According to vdW-DF3-opt2, tetragonal ordered W₀.₇₅Mo₀.₂₅Ge₀.₂₅Si₁.₇₅ (space group P4mm, #99) has an enthalpy of formation of -0.3 eV atom⁻¹. According to AM05, Ba2Hg3Ga (space group Pmm2) has an enthalpy of formation of -0.6 eV atom⁻¹.